DFT results

Within r2SCAN+D3(BJ)-ATM, TaSiC$_{2}$ (P3m1, trigonal) is found to have a heat of formation of -0.11 eV atom⁻¹.

CaAlNbO$_{5}$ (Cc, monoclinic) was studied in r²SCAN, where its heat of formation equals -3.21 eV atom⁻¹.

Within r²SCAN, Th$_{4}$PdAg (I422, tetragonal) is found to have a r2SCAN plasma frequency of 3.58 eV, a r2SCAN square-wire resistivity ρ (w = 8 nm, T = 300 K) of 55.9 μΩ cm, a phonon-limited resistivity at 77 K from the Ziman formula (r2SCAN) of 14.36 μΩ cm, a temperature coefficient of the phonon-limited resistivity at room temperature in r2SCAN of 0.34 % per K, an electron transport lifetime τ$_{tr}$ at room temperature (Drude model, r2SCAN) of 6.0 fs and an electrical resistivity anisotropy ratio (max/min) of 1.70.

Cd$_{2}$Cl$_{5}$(CN) (Cm, monoclinic) was studied in r2SCAN+rVV10 with independent particles and HSE06's gap, at 589 nm, where its Δn at 589 nm (for hν < direct E$_{g}$) equals 0.600 and its n at 589 nm (for ħω < direct E$_{g}$) equals 1.84.